First-principles data

compound & space group & functional & result \\
\hline
Sr$_2$Ni$_2$Sn$_2$N & C2/m & r2SCAN & magnitude of e²qQ/h at the N site 0.846 MHz; highest ν$_{NQR}$(N) 0.660 MHz \\
ZrCu4Al8 & I4/mmm & r2SCAN & magnitude of e²qQ/h at the Cu site 10.4 MHz; highest ν$_{NQR}$(Cu) 5.36 MHz \\